| Crystal | Space group | Method | Unit-cell volume [Å³] | Number of formula units Z |
|---|---|---|---|---|
| Hg₅S₃Se₂ | C2 | PBEsol | 533.7 | 2 |